When monolayer MoS2 on Al(111) is calculated with r²SCAN+rVV10, the work of separation without relaxation is 0.420 J m-2, the vertical distance between the monolayer and the surface is 3.143 angstrom, the WF of the contact is 4.129 eV and the change in E_vac after adding the 2D layer is 0.465 eV.